Computed values

* ordered Mg0.25Cd0.75TiBi (space group Amm2): r²SCAN density 8.400 g/cm³, mean distance to the nearest neighbour 2.974 Å, lattice constant a 6.192 Å, lattice constant b 6.194 Å, lattice constant c 14.32 Å, mean distance from the Ti site to its 12 nearest neighbours 3.033 Å
* CoNi2 (space group Cmcm): PBEsol volume 10.4 Å³/atom
* AlAuCa (space group Pnma): PBEsol energy of formation -0.72 eV/atom
* CaSn4Te5 (space group Immm): r2SCAN+rVV10 hole mass (along b) 0.062 m_e, hole mass (along a) 0.083 m_e, hole mass (along c) 0.20 m_e
* AlTaTi2 (space group P4/mmm): MACE-MPA-0 (machine-learned potential) (remark: without LO-TO splitting) top optical phonon 262 cm-1
* AuHf3Pt2Zn3 (space group P-62m): r²SCAN quadrupole coupling size (Zn) 9.08 MHz, highest NQR line (Zn) 2.43 MHz
* RbSb2 (space group C2/m), C replacing Sb, Wyckoff position 4i (0.1, 0, 0.61): r2SCAN+rVV10 with HSE06 band edges unpaired electrons (charge +1) 0.00, unpaired electrons (charge 0) 1, unpaired electrons (charge -1) 0.00
* Nb5Si3 (space group I4/mcm): r²SCAN plasma frequency 2.99 eV, rms Fermi velocity 3.39 ×10⁵ m/s, resistivity times mean free path 20.3 ×10⁻¹⁶ Ω m², lowest plasma frequency 2.83 eV, highest plasma frequency 3.07 eV, resistivity times mean free path along best axis 19.0 ×10⁻¹⁶ Ω m²
* Mg9In2Bi (space group P4/mmm): r²SCAN mean Bader charge (Mg) 1.09 e, mean Bader charge (In) -3.59 e, mean Bader charge (Bi) -2.62 e
* CaBi4Si3O13 (space group P63): r²SCAN electrons per atom (filled shells, O 2p) 5.1, band centre from the valence band top (filled shells, O 2p) -2.76 eV
* ordered CdS0.75Se0.25 (space group Amm2): HSE06 volume 26.3 Å³/atom
* BaGa3Pt2 (space group Cmcm): r²SCAN width of hyperbolic range 0.00 eV, mean interband ε2 from 800 to 2500 nm 37